## AsSe2 (space group C2), mobile holes (h⁺)
r2SCAN + spin-orbit coupling results
absolute Seebeck coefficient S(T = 300 K) at doping level N = 1e+18 cm⁻³: 527 μV/K
absolute Seebeck coefficient S(T = 300 K) at doping level N = 1e+19 cm⁻³: 331 μV/K
absolute Seebeck coefficient S(T = 300 K) at doping level N = 1e+20 cm⁻³: 147 μV/K
absolute Seebeck coefficient S(T = 300 K) at doping level N = 1e+21 cm⁻³: 45 μV/K

## TiGeO3 (space group I4/m), CB electrons
HSE06 + spin-orbit coupling results
absolute Seebeck coefficient S(T = 300 K) at doping level N = 1e+18 cm⁻³: -507 μV/K
absolute Seebeck coefficient S(T = 300 K) at doping level N = 1e+19 cm⁻³: -311 μV/K
absolute Seebeck coefficient S(T = 300 K) at doping level N = 1e+20 cm⁻³: -137 μV/K
absolute Seebeck coefficient S(T = 300 K) at doping level N = 1e+21 cm⁻³: -27 μV/K